monoclinic BaGa4Se7 (Pc), (010) face, terminated by a half-occupied layer of Se, with BaGaSe beneath, from the bulk band edges by DFT-HSE06 -> conduction band minimum below the vacuum level 3.84 eV
triclinic C24H22Na2O12P4 (P-1), (001) face, Na-terminated, with O beneath, from the bulk band edges by DFT-HSE06 -> conduction band minimum below the vacuum level 2.33 eV
CsNdTe2 (R-3m), (10-14) surface, ending in Te over CsNd, from the bulk band edges by DFT-HSE06 (remark: 4f levels left out) -> conduction band minimum below the vacuum level 2.83 eV
trigonal Ca9O2Sn3 (P-3m1), (10-10) face, terminated by 2 Ca, with CaSnO, 2 Ca and CaSnO beneath, from the bulk band edges by DFT-r2SCAN -> conduction band minimum below the vacuum level 3.02 eV
antifluorite GeMg2 (Fm-3m), (110) face, 6.7 Å film by MGGAC -> conduction band minimum below the vacuum level 3.85 eV
K2AlF5 (P4/mmm), (101) surface, ending in half a plane of KF over 2 F, from the bulk band edges by DFT-r2SCAN -> conduction band minimum below the vacuum level 0.37 eV
Cu2Ga2TeS3 (C2), (20-1) surface, ending in Cu over S, from the bulk band edges by DFT-HSE06 -> conduction band minimum below the vacuum level 3.94 eV
orthorhombic GaH4Na (Cmcm), (001) face, H-terminated, with NaGaH2 beneath, from the bulk band edges by DFT-r2SCAN -> conduction band minimum below the vacuum level 1.54 eV
B-O5Ta2, (001) face, O-terminated, with O beneath, from the bulk band edges by DFT-r2SCAN -> conduction band minimum below the vacuum level 4.59 eV; vs experiment: O5Ta2 (phase not stated): surface electron affinity 3.3 eV
orthorhombic LaO3Y (Pnma), (001) face, 11.7 Å film by DFT-HSE06 -> conduction band minimum below the vacuum level 1.45 eV
Hf2ZrSe6, sheet by DFT (LDA) -> conduction band minimum below the vacuum level 5.30 eV
orthorhombic B6CdH12N4O10 (Fdd2), (110) face, terminated by H (out of NH4B2O2), with a half-occupied layer of O, B, NH3B2O2 (out of NH4B2O2) and H2O2 beneath, from the bulk band edges by DFT-HSE06 -> conduction band minimum below the vacuum level 1.72 eV
monoclinic Ge3SSeTe (Cm), (010) face, 5.9 Å film by DFT (LDA) -> conduction band minimum below the vacuum level 4.47 eV
triclinic CuF6Ti (P-1), (010) face, F-terminated, with 2 F beneath, from the bulk band edges by DFT-r2SCAN -> conduction band minimum below the vacuum level 6.96 eV
K4CdCl6 (R-3c), (10-11) surface, ending in Cl over 2 K, from the bulk band edges by r2SCAN+rVV10 -> conduction band minimum below the vacuum level 1.52 eV
tetragonal CaF4Pd (I4/mcm), (001) face, terminated by a half-occupied layer of Pd, with 2 F beneath, from the bulk band edges by DFT-HSE06 -> conduction band minimum below the vacuum level 4.72 eV